F-43m SiGe(110) on F-43m AlAs(110) by r2SCAN+rVV10 with dielectric-dependent hybrid r2SCAN band edges (remark: not checked against measurements) → valence band offset E$_{v}$(SiGe) − E$_{v}$(AlAs) 1.06 eV, conduction band offset E$_{c}$(SiGe) − E$_{c}$(AlAs) -0.16 eV
Zr$_{2}$NbB$_{6}$ [P6/mmm, hexagonal] by r2SCAN → density of states at the Fermi level 0.20 per eV per atom